First-principles data

When a (10$\bar{1}$1)-oriented surface of MgMnTi$_{2}$O$_{6}$ (space group R3, no. 146) is calculated with r²SCAN+U, the cation-site H$_{2}$O adsorption energy is -1.36 eV, the cation-site NH$_{3}$ adsorption energy is -1.36 eV and the adsorption energy difference (H$_{2}$O minus NH$_{3}$) at a metal or metalloid cation site is 0.00 eV.
We ran DFT (r2SCAN) on a (100)-oriented surface of Ga$_{2}$GeO$_{5}$ (space group P$\bar{1}$, no. 2) (on: cation) and found that its cation-site H$_{2}$O adsorption energy is -1.11 eV, its cation-site NH$_{3}$ adsorption energy is -1.33 eV and its adsorption energy difference (H$_{2}$O minus NH$_{3}$) at a metal or metalloid cation site is 0.23 eV.
We ran DFT (r2SCAN) on a (001)-oriented surface of barium orthogermanate (space group Pna2$_{1}$, no. 33) and found that its cation-site H$_{2}$O adsorption energy is -1.13 eV, its cation-site NH$_{3}$ adsorption energy is -0.72 eV and its adsorption energy difference (H$_{2}$O minus NH$_{3}$) at a metal or metalloid cation site is -0.41 eV.
We ran DFT (r2SCAN) on a (100)-oriented surface of bismuth zinc oxyborate (space group Pba2, no. 32) (remark: with the H2O split) and found that its cation-site H$_{2}$O adsorption energy is -0.76 eV.